Computed values

| Compound | Symmetry | Method | Net moment [μB/formula unit] |
|---|---|---|---|
| CrRhSn2 | P2_1 | r2SCAN meta-GGA | 0.00 |
| Mg2Sn2AsP3 | C2 | r²SCANh | 0.00 |
| HfIrZn | Pnma | r2SCAN meta-GGA | 0.00 |
| cubic Laves phase GdIr2 | - | vdW-DF3-opt2 | 7.0 |
| RaCdSnTe4 | I-4 | r²SCAN+rVV10 | 0.00 |
| CeScSb | I4/mmm | r²SCAN+rVV10 | 2.87 |
| ZnMn3N2 | P6_3/mmc | r2SCAN meta-GGA | 0.00 |
| Na3TaI2F6 | P-3 | r2SCAN meta-GGA | 0.00 |
| AuScS2 | P6_3/mmc | r²SCAN+rVV10 | 0.00 |
| Ni17O4(AsO6)2(AsO4)4 | P2/m | r²SCAN+U | 0.00 |
| LiNbO3-type PbZnO3 | R3c | HSE06 hybrid DFT | 0.00 |
| CaC2 | Immm | r²SCAN+rVV10 | 0.00 |